Formula, Symmetry, Theory, Remark, Result
AlCNbTi, #186, r2SCAN meta-GGA, -, average net Bader charge per Ti atom 1.45 e; average net Bader charge per Nb atom 1.05 e; average net Bader charge per Al atom -0.56 e; average net Bader charge per C atom -1.94 e
LaP5, P21/m, r2SCAN meta-GGA, -, occupation n_5d per La atom 1.9; occupied La 5d band centre relative to the VBM -3.19 eV; occupation n_4f per La atom 0.2; occupied La 4f band centre relative to the VBM -1.99 eV; occupation n_3p per P atom 3.5; occupied P 3p band centre relative to the VBM -4.03 eV
Ag5S6Sr2Y, #12, r2SCAN meta-GGA, -, bulk modulus K 62 GPa
As2Pb3Te6, #166, r²SCAN+rVV10, -, convex hull distance ΔE_hull 54 meV atom⁻¹; crystal binding energy relative to isolated atoms 2.99 eV per atom; density ρ 7.47 g/cm³; ΔHf (incl. SOC) -0.171 eV per atom
ClK2NaO, #38, r²SCAN+rVV10, -, atomic volume 23.5 Å³/atom
CeO2(110) deposited on Bi2In4S9(001), -, r²SCAN+rVV10 with HSE06 band edges, -, hole barrier from CeO2 into Bi2In4S9 -1.69 eV
Mn2O8SnSr2, #12, r²SCAN+U shifted to the HSE06 gap, -, RI at 589 nm (vibration direction 4° from a) 2.04; index of refraction at 589 nm almost perpendicular to the ab-plane 2.17; real part of the refractive index for E ∥ b at 589 nm 2.22
O9Ti5, #1, r²SCAN+U and HSE06, signs depend on the cell's orientation, e21 component of the piezoelectric stress tensor -0.22 C/m²; e22 component of the piezoelectric stress tensor -0.89 C/m²; e23 component of the piezoelectric stress tensor -0.01 C/m²; e24 component of the piezoelectric stress tensor -0.13 C/m²; e25 component of the piezoelectric stress tensor -0.19 C/m²; e26 component of the piezoelectric stress tensor -0.35 C/m²
Ba2SrWO6, R-3, r²SCAN shifted to the HSE06 gap, -, threshold energy for direct absorption of 1 per micrometer 4.80 eV; calculated absorption onset energy minus bandgap 0.35 eV; threshold energy for direct absorption of 10 per micrometer 4.94 eV; direct-transition absorption coefficient α(589 nm) 0.00 per μm; ideal PCE at 0.5 μm absorber thickness (direct transitions only) 0.0 %
Ge2InSc5, #140, r2SCAN meta-GGA, -, D(EF) 0.50 per eV per atom
KTlO, C2/m, r²SCAN + spin-orbit coupling, -, thermoelectric power of the undoped crystal at 900 K -532 μV K⁻¹
Fe6Y12Zn, #204, r²SCAN + spin-orbit coupling, -, m_orb(Y) for M ∥ a -0.003 μB; m_orb(Fe) for M ∥ a 0.039 μB
Heusler GaRu2V, -, r2SCAN meta-GGA, without LO-TO splitting, highest-frequency Γ mode without LO–TO splitting 252 cm^-1
CoIn4Sc5, #123, r2SCAN meta-GGA, -, D(EF) 0.43 per eV per atom
GaPt2SiSr, #129, r2SCAN meta-GGA, -, real relative permittivity (n² − k²) at 633 nm -11; imaginary part of the dielectric function at 633 nm 17
film of NiAl(111) on InF3(0001), -, r²SCAN+rVV10, this method failed a lab check: work of separation, work of separation 1.53 J/m²